1. rhombohedral Bi2Se3(0001)/t-HfO2(101) junction: r2SCAN+rVV10 with HSE06 band edges valence band offset Ev(Bi2Se3) − Ev(HfO2) 2.27 eV, conduction band offset Ec(Bi2Se3) − Ec(HfO2) -3.81 eV
2. cubic AgCl(100)/cubic NaCl(100) junction: r2SCAN+rVV10 with HSE06 band edges valence band offset Ev(AgCl) − Ev(NaCl) 1.95 eV, conduction band offset Ec(AgCl) − Ec(NaCl) -2.38 eV
3. P-4m2 Ga2AsP(112) [zincblende (110)] on P-4m2 CdZnTe2(100) [zincblende (110)]: r2SCAN+rVV10 with HSE06 band edges valence band offset Ev(Ga2AsP) − Ev(CdZnTe2) 0.11 eV, conduction band offset Ec(Ga2AsP) − Ec(CdZnTe2) 0.34 eV
4. tetragonal Si3Ge(110) [diamond structure (100)]/cubic Si(100) junction, lattice match 2: r2SCAN+rVV10 with dielectric-dependent hybrid r2SCAN band edges (remark: not checked against measurements) valence band offset Ev(Si3Ge) − Ev(Si) 0.24 eV, conduction band offset Ec(Si3Ge) − Ec(Si) -0.07 eV [experimental value: the interface of Si with Si0.75Ge0.25: valence band offset = 180 meV (Si0.75Ge0.25's edge is the higher, film, strained, on unstrained Si (y = 0), error 60 meV, in situ x-ray photoemission), conduction band offset = 0 eV (in size, film, strained, on unstrained Si (y = 0), error 60 meV, in situ x-ray photoemission)]
5. Pm-3m Ca3SnO(100) on Fm-3m YN(100): r2SCAN+rVV10 with HSE06 band edges valence band offset Ev(Ca3SnO) − Ev(YN) 1.99 eV, conduction band offset Ec(Ca3SnO) − Ec(YN) 1.17 eV
6. R-3c AlF3(01-12) on I-42d CuBS2(101): r2SCAN+rVV10 with HSE06 band edges valence band offset Ev(AlF3) − Ev(CuBS2) -6.98 eV, conduction band offset Ec(AlF3) − Ec(CuBS2) 1.03 eV
7. Fm-3m AgBr(111) on P63mc CdS(10-10): r2SCAN+rVV10 with HSE06 band edges valence band offset Ev(AgBr) − Ev(CdS) 0.156 eV, conduction band offset Ec(AgBr) − Ec(CdS) -0.0911 eV
8. chalcopyrite CuAlTe2(103)/tetragonal CuGaTe2(103) junction, lattice match 2: r2SCAN+rVV10 (remark: not checked against measurements) valence band offset Ev(CuAlTe2) − Ev(CuGaTe2) -0.20 eV, conduction band offset Ec(CuAlTe2) − Ec(CuGaTe2) 0.76 eV
9. I4/m XeIF7(001) on I-42m Cu2ZnGeS4(001): r2SCAN+rVV10 with HSE06 band edges valence band offset Ev(XeIF7) − Ev(Cu2ZnGeS4) -3.43 eV, conduction band offset Ec(XeIF7) − Ec(Cu2ZnGeS4) -0.40 eV
10. t-ZrO2(001)/anti-Ruddlesden-Popper Na4OI2(001) junction: r2SCAN+rVV10 with HSE06 band edges valence band offset Ev(ZrO2) − Ev(Na4OI2) -3.05 eV, conduction band offset Ec(ZrO2) − Ec(Na4OI2) -1.08 eV
11. SiO2(110) (I-42d)/tetragonal Tb2O2Te(101) junction: r2SCAN+rVV10 with HSE06 band edges (remark: 4f levels left out) valence band offset Ev(SiO2) − Ev(Tb2O2Te) -4.75 eV, conduction band offset Ec(SiO2) − Ec(Tb2O2Te) 1.32 eV
12. trigonal La2O3(0001)/cubic HfO2(111) junction: r2SCAN+rVV10 with HSE06 band edges valence band offset Ev(La2O3) − Ev(HfO2) 0.990 eV, conduction band offset Ec(La2O3) − Ec(HfO2) 0.832 eV
13. orthorhombic Pb3O4(100)/rhombohedral BaTiO3(11-20) junction: r2SCAN+rVV10 with HSE06 band edges valence band offset Ev(Pb3O4) − Ev(BaTiO3) 0.70 eV, conduction band offset Ec(Pb3O4) − Ec(BaTiO3) -1.23 eV
14. trigonal Si3N4(10-10)/α-CaF2(110) junction: r2SCAN+rVV10 with HSE06 band edges valence band offset Ev(Si3N4) − Ev(CaF2) 3.79 eV, conduction band offset Ec(Si3N4) − Ec(CaF2) 0.436 eV
15. hexagonal ZnS(10-10) [4H polytype]/h-YInO3(11-20) junction: r2SCAN+rVV10 with HSE06 band edges valence band offset Ev(ZnS) − Ev(YInO3) 1.31 eV, conduction band offset Ec(ZnS) − Ec(YInO3) 1.18 eV
16. F-43m DyNiSb(110) on Fm-3m KBr(100): r2SCAN+rVV10 with HSE06 band edges (remark: 4f levels left out) valence band offset Ev(DyNiSb) − Ev(KBr) 4.55 eV, conduction band offset Ec(DyNiSb) − Ec(KBr) -0.539 eV